Crystal  Symmetry  Case  lab value  Theory  Result
Al2CaGaPt  I4mm, No. 107  -  -  DFT-r2SCAN  plasma energy 5.73 eV; vF,rms 7.98 ×10⁵ m/s; ρλ 12.6 ×10⁻¹⁶ Ω m²; plasma frequency along the direction where it is lowest 5.65 eV; ωp,max 5.90 eV; ρλ product along the best axis 12.4 ×10⁻¹⁶ Ω m²
cadmoselite (cadmium(II) selenide)  -  +2.4% uniaxial strain along [1-100]  unstrained CdSe (P63mc): band gap = 1.8 eV (295 K)  DD-r²SCANH  computed minimum direct energy gap 1.855 eV
BrCdO4Re  C2/m, No. 12  -  -  DFT-r2SCAN  energy above hull (E_hull) 10 meV per atom; cohesion energy 4.61 eV/atom; mass per unit volume 4.88 g/cc; heat of formation with spin-orbit effects included -1.552 eV/atom
Ag6BaSr2  P6/mmm, No. 191  Ba_Sr×, 27-atom cell  -  r²SCAN+D4  DOS within ~0.4 eV of EF 0.384 states/eV per atom
Cu2O(PO4)  Pnnm  -  -  r²SCAN shifted to the HSE06 gap  refractive index n (λ → ∞) 2.79; clamped-ion dielectric permittivity ε(∞) 7.78; n(589 nm) 3.15; birefringence Δn at long wavelengths 0.752; birefringence at 589 nm 2.867; direct optical absorption onset E_onset at 1 μm⁻¹ 1.58 eV
CoMn  Imma, No. 74  -  -  DFT-r2SCAN  imaginary part of the dielectric constant due to interband transitions at 0.5 eV 28; imaginary part of the dielectric constant due to interband transitions at 0.75 eV 30; imaginary part of the dielectric constant due to interband transitions at 1 eV 23; imaginary part of the dielectric constant due to interband transitions at 1.25 eV 19; imaginary part of the dielectric constant due to interband transitions at 1.5 eV 16; imaginary part of the dielectric constant due to interband transitions at 2 eV 15
CoNiMnSn  Fm-3m  random alloy  -  DFT-r2SCAN  mean abs. μ_spin in Co spheres 1.44 μ_B; mean abs. μ_spin in Ni spheres 0.47 μ_B; mean abs. μ_spin in Mn spheres 3.69 μ_B
Mg8GaAl2  Immm  -  -  DFT-r2SCAN  number of 4s electrons per gallium atom in filled states 1.6; band center ε_4s − EF of occupied Ga states -6.58 eV; number of 4p electrons per gallium atom in filled states 3.9; band center ε_4p − EF of occupied Ga states -2.53 eV; number of 3p electrons per aluminum atom in filled states 3.8; band center ε_3p − EF of occupied Al states -2.53 eV